Simulation summary

With r²SCAN, we obtain for Na3Eu2B3O9 in Amm2 a me*[100] of 4.4 m₀.
Calculations on TaRb3PoSe3 in R3m with r2SCAN+rVV10 yield a mn* parallel to the (001) plane of 1.7 m₀ and an electron mass parallel to the c-axis of 0.89 m₀.
With r²SCAN, we obtain for La3AgSiSe7 in P63 a mn* parallel to the (001) plane of 1.5 m₀ and an electron mass parallel to the c-axis of 0.70 m₀.
Calculations on Mo2La3O10 in P1 with r2SCAN+U yield an effective mass of electrons at an angle of 19° to the normal of the (100) plane of 4.8 m₀, an electron effective mass at 25° from the c axis of 6.8 m₀ and an effective mass of electrons at an angle of 25° to the crystallographic b axis of 8.2 m₀.